Calculated properties

scheelite O4SrW (I41/a, No. 88), +1.5% strain along [110], no Poisson relaxation by r2SCAN meta-GGA -> energy relative to the unstrained cell 1.357 meV/atom, uniaxial stress, positive in tension 1.921 GPa